{"formula": "Li₄Ni₃Sn₅O₁₆", "sg": "P1, triclinic", "xc": "r²SCAN+U", "enthalpy of formation [eV per atom]": -1.80}
{"formula": "NaYbP2O7", "sg": "P21/c", "xc": "r²SCAN", "modulus of the Yb atomic spin moment with SO coupling [μB]": 0.87, "net spin magnetic moment including spin–orbit interaction [μB per formula unit]": 0.92}
{"formula": "amorphous B₀.₅Hf₀.₅O₁.₀₇N₀.₄₆–GaN interface", "xc": "r²SCAN", "remark": "a learned potential made the glass", "mass density of the insulator [g cm⁻³]": 5.976, "insulator ε_∞": 3.678}
{"formula": "LaScS₂", "sg": "R-3m, rhombohedral", "xc": "r²SCAN", "Im ε_inter at ħω = 3 eV": 1.7, "Im ε_inter at ħω = 5 eV": 6.2}
{"formula": "CaFe₂Si₄O₁₂", "sg": "C2, monoclinic", "case": "600 K", "xc": "r²SCAN+U", "a-axis κ_ph within one 100 nm crystallite [W m⁻¹ K⁻¹]": 2.4, "lattice thermal conductivity κ_L of an individual 100 nm crystallite along the b axis [W m⁻¹ K⁻¹]": 2.2, "intragranular κ_lat along the c axis (grain size 100 nm) [W m⁻¹ K⁻¹]": 3.5}
{"formula": "Tl₃Mg₂F₇", "sg": "I4/mmm, tetragonal", "xc": "r²SCAN", "ρ_calc [g cm⁻³]": 7.24, "energy relative to competing phases [meV per atom]": 0, "cohesive energy (E_coh) [eV per atom]": 4.19}
{"formula": "La₆Ru₂Sn", "sg": "C2/m, monoclinic", "xc": "r²SCAN", "mean Bader effective charge Q_B of La [e]": 0.85, "mean Bader effective charge Q_B of Ru [e]": -1.64, "mean Bader effective charge Q_B of Sn [e]": -1.80}
{"formula": "Ag₂MgAsSe₄", "sg": "I-4, tetragonal", "xc": "r²SCAN+rVV10", "main component V_zz of the EFG tensor at Mg [×10²¹ V/m²]": -0.03, "main component V_zz of the EFG tensor at As [×10²¹ V/m²]": -0.90, "electric field gradient asymmetry η at the arsenic nucleus": 0.00, "As quadrupolar coupling constant C_Q (absolute value) [MHz]": 6.75, "highest NQR transition frequency for As [MHz]": 3.37, "main component V_zz of the EFG tensor at Se [×10²¹ V/m²]": 33.4}
{"formula": "MgIn₂SnO₆", "sg": "R3, rhombohedral", "xc": "r²SCAN", "largest electro-optic tensor element r_ij [pm/V]": 1.45, "largest product of the cubed refractive index and the Pockels coefficient [pm/V]": 12.0, "largest n³r divided by the dielectric constant along the field [pm/V]": 0.98}
{"formula": "CaRu₂B₂", "sg": "I4/mmm, tetragonal", "xc": "r²SCAN", "bulk modulus B_0 [GPa]": 106}
{"formula": "non-crystalline O₆₆.₆₇Zr₃₃.₃₃", "case": "Se incorporated on the O site (SeO)", "xc": "HSE", "remark": "this method failed its lab check; a learned potential made the glass", "σ of ε(+2/+1) − E_VBM over sites [eV]": 0.30, "σ of ε(+1/0) − E_VBM over sites [eV]": 0.34, "σ of ε(+2/0) − E_VBM over sites [eV]": 0.28}
{"formula": "CoTa₂O₆", "sg": "P321, trigonal", "xc": "r²SCAN+U shifted to the HSE06 gap", "RI (long-wavelength limit)": 2.24, "electronic contribution to the dielectric constant": 5.03, "refractive index at 589 nm": 2.32, "optical birefringence (λ → ∞)": 0.074, "double refraction for 589 nm light": 0.092, "V-number": 23}
{"formula": "Ru₄Cu₃NiP₄", "sg": "P-43m, cubic", "xc": "SevenNet-0 (machine-learned potential)", "minimum optical phonon frequency ω_min at the Γ point (imaginary modes negative) [1/cm]": 62.00}
{"formula": "fcc Rh(100)/tetragonal Hg₂GeSe₄(001) contact", "xc": "r²SCAN+rVV10 with HSE06 band edges", "remark": "this method failed a lab check: a barrier's change between two metals on one substrate", "n-type Schottky barrier [eV]": -0.28, "p-type Schottky barrier [eV]": 1.40}
{"formula": "CsHgScCl6", "sg": "P312", "xc": "r²SCAN+rVV10", "energy spacing of the two uppermost valence bands [eV]": 0.00}
{"formula": "TaNb₃C₂P₂", "sg": "P3m1, trigonal", "xc": "PET-MAD-S 1.6 (machine-learned potential)", "minimum optical phonon frequency ω_min at the Γ point (imaginary modes negative) [1/cm]": 100.8}
{"formula": "Ca₃SiO", "sg": "Imma, orthorhombic", "case": "self-trapped hole polaron", "xc": "r²SCAN", "remark": "no self-trapped carrier was found", "E_trap [eV]": 0.00}
{"formula": "Ba₂In₂Sn₃", "sg": "C2/m, monoclinic", "xc": "r²SCAN", "elastic modulus c46 [GPa]": -4.6}
{"formula": "InAl₂As₃", "sg": "Cc, monoclinic", "xc": "r²SCAN+SOC", "largest principal value of the undoped σ/τ tensor at 900 K [×10¹⁸ per Ω m s]": 0.00025, "second-largest eigenvalue of the σ/τ tensor at zero doping and 900 K [×10¹⁸ per Ω m s]": 0.00023, "undoped electrical conductivity over relaxation time along the third principal axis at 900 K [×10¹⁸ per Ω m s]": 0.00021}
{"formula": "Mn₂Pd₆Cu", "sg": "Fmmm, orthorhombic", "xc": "r²SCAN", "bare plasma frequency ω_pl [eV]": 5.64, "r.m.s. Fermi speed [×10⁵ m/s]": 6.35, "ρ_0 × λ [×10⁻¹⁶ Ω m²]": 10.9, "minimum unscreened plasma frequency [eV]": 5.41, "ħω_p (max) [eV]": 5.95, "ρ × λ (best axis) [×10⁻¹⁶ Ω m²]": 9.66}
{"formula": "Sc2MgGa2", "sg": "P4/mbm", "xc": "phonons alone in r²SCAN, at 300 K", "electron MFP at 300 K from r²SCAN [nm]": 4.2}
{"formula": "Ga₃Mo(NO₂)₄(NO₃)₁₆", "sg": "P1, triclinic", "xc": "r²SCAN+rVV10", "remark": "the magnetic order is undecided", "maximum local magnetic moment [μB]": 1.18, "spontaneous magnetization [T]": 0.01, "energy of the lowest non-ferromagnetic order relative to the ferromagnetic state [meV per magnetic atom]": 0.0}
{"formula": "AgCrO4", "sg": "P21/c", "xc": "r²SCAN+rVV10", "net magnetization [μB/atom]": 0.00}
{"formula": "TlReCl6", "sg": "R-3", "xc": "r²SCAN", "Curie temperature [K]": 236, "T_MF [K]": 310, "Θ_CW [K]": 310, "magnon bandwidth W [meV]": 159}
{"formula": "Li₂C₂", "sg": "Immm, orthorhombic", "xc": "r²SCAN shifted to the HSE06 gap", "RI (long-wavelength limit)": 1.83, "electronic contribution to the dielectric constant": 3.34, "refractive index at 589 nm": 1.87, "optical birefringence (λ → ∞)": 0.342, "double refraction for 589 nm light": 0.382, "V-number": 26}
{"formula": "Au₄ZnIn₂Sn₃", "sg": "P3m1, trigonal", "xc": "r²SCAN", "G [GPa]": 19.1, "elastic modulus (E) [GPa]": 53.1, "Poisson ratio": 0.39, "ρ_calc [g cm⁻³]": 10.5, "bulk modulus under hydrostatic loading [GPa]": 79.8}
{"formula": "rock-salt HoAs(100)/orthorhombic RuGa₂(010) contact", "xc": "r²SCAN+rVV10 with HSE06 band edges", "remark": "this method failed a lab check: a barrier's change between two metals on one substrate; 4f levels left out", "n-type Schottky barrier [eV]": 0.76, "p-type Schottky barrier [eV]": -0.17}
{"formula": "C₁₆H₁₃N₃O₆S", "sg": "P-1, triclinic", "xc": "r²SCAN+rVV10", "enthalpy of formation [eV per atom]": -0.23}
{"formula": "LiNbO₃", "sg": "Pnma, orthorhombic", "xc": "r²SCAN", "nearest-neighbour bond length d(Nb–O) [Å]": 1.98, "nearest-neighbour bond length d(Li–O) [Å]": 1.99}
{"formula": "Ba₂SnSbO₆", "sg": "P4/mmm, tetragonal", "xc": "r²SCAN+rVV10", "average volume per atom [Å3/atom]": 14.6}
{"formula": "TbCrO₄", "sg": "I4₁22, tetragonal", "xc": "r²SCAN+U and HSE06", "highest polar LO phonon frequency [1/cm]": 947}
{"formula": "α-Sr2VO4", "sg": "I4/mmm", "case": "+2% biaxial strain in the (001) plane", "xc": "r²SCAN+SOC", "average DOS within approximately ±0.2 eV of the Fermi level [states/eV per atom]": 0.396, "largest on-site spin moment [μB]": 0.995, "highest atom-resolved orbital moment m_L in absolute value [μB]": 0.037}